Simulation summary

compound; symmetry; system; theory; remark; result
ScCo3C; Pm-3m, #221; -; DFT-r2SCAN; -; "width of the hyperbolic energy window 0.00 eV; chroma 4; lightness in CIE L*a*b* colour space 75; red–green coordinate a* 3; color coordinate b* 2; smallest eigenvalue of the plasma frequency tensor 3.31 eV"
luzonite-type InGa3N4; -; nitrogen vacancy; r²SCAN with HSE06 band edges; -; "number of singly occupied orbitals in the +3 charge state 0.00; number of singly occupied orbitals in the +2 charge state 1; number of singly occupied orbitals in the +1 charge state 0.00"
La3IrIn3Sn2; P-62m; Y substituting for La, 16.7% Y; OFR2; -; density of electronic states g(E) within roughly 0.4 eV on either side of the Fermi level 0.406 states/eV per atom
Mg2PdO4; Imma, #74; -; r²SCAN+rVV10; -; net magnetization 0.00 Bohr magnetons per atom
rock-salt VC; Fm-3m; -; DFT-HSE06; -; "density of electronic states g(E) within roughly 0.2 eV on either side of the Fermi level 0.409 states/eV per atom; average electron speed at the Fermi level 6.380 10⁵ m/s"
CsPbAsO4; P2_1/m, #11; fluorine substituting for oxygen, Wyckoff position 2e at (0.91, 0.25, 0.69); r²SCAN with HSE06 band edges; -; "zero-phonon line energy E_ZPL for capture of an electron by the defect with charge 0 2.73 eV; lattice relaxation energy for electron capture by the 0 charge state 1.60 eV; ⟨ħω⟩ (e⁻ capture, initial q = 0) 52 meV; HR factor S, lower limit (e⁻ capture, charge state 0) 30.7; classical electron capture barrier for charge state 0 0.20 eV; Eem (radiative e⁻ capture, initial charge 0) 1.13 eV"
Al2GeS; I-42d; -; DFT-r2SCAN; -; "mean Al on-site force constant 144 N/m; mean Ge on-site force constant 189 N/m; mean S on-site force constant 124 N/m"
Ca2MnTaO6; P21/m; at 300 K; r²SCAN+U; -; "median heat-carrier MFP 25 nm; median speed of heat-carrying phonons 3.2 km s⁻¹; median phonon scattering time for heat-carrying modes 6.8 ps"
La2HfO4; R3m; -; DFT-r2SCAN; the magnetic order is undecided; "maximum magnetic moment on an individual atom 0.22 Bohr magnetons; magnetisation μ0M 0.06 T"
film of fluorite-type NiSi2(110) on cubic AlSb(110); -; -; r²SCAN+rVV10; this method failed a lab check: work of separation; work of separation per unit area 1.22 J m-2
Ca2HfPt7As3; I-4m2, #119; -; DFT-r2SCAN; -; "elastic stiffness constant C11 205 GPa; elastic stiffness constant C12 102 GPa; elastic stiffness constant C13 120 GPa; elastic stiffness constant C33 211 GPa; elastic stiffness constant C44 47.3 GPa; elastic stiffness constant C66 41.8 GPa"
SrCrF4; C2/c; -; r²SCAN+U; -; effective mass of electrons 14.00 m_0